Computed values

Q: What does TM give for MoGa2Al in I4/mmm?
A: The cell volume per atom is 14.6 Å³ per atom.

Task: estimate the r2SCAN result for CaY2GaO in P4/mmm.
Answer: cell volume per atom 20.7 Å³ per atom

Task: estimate the r2SCAN result for Cu2HgSiSeS3 in Cm.
Answer: cell volume per atom 20.0 Å³ per atom

Q: What does HSE06+D3 give for C4H5BrAtN3 in P-1?
A: The cell volume per atom is 14.7 Å³ per atom.